Calculated properties

Within r²SCAN+rVV10, trigonal LiTlOsBr6 (space group No. 163) is found to have an electron band mass of 18.00 m0.